Simulation summary

r²SCAN run on CuMnSrGe₂ [I-4m2] finished: net moment = 0.00 μB per atom
r²SCAN run on RhErGe [Pnma] finished: absorption of a small sphere in water (400 to 700 nm) = 15 μm²/μm³, absorption of a small sphere in water (700 to 1350 nm) = 6.6 μm²/μm³
r²SCAN run on Al₄NiBa [Cmcm] finished: colour CIELAB (L*) = 82, colour CIELAB (a*) = -1, colour CIELAB (b*) = 2, colour CIELAB (C*) = 2
r²SCAN run on NaZn(BH4)3 [P21/c] finished: energy above hull = 15 meV/atom, cohesive energy = 3.07 eV/atom, density = 1.36 g/cm³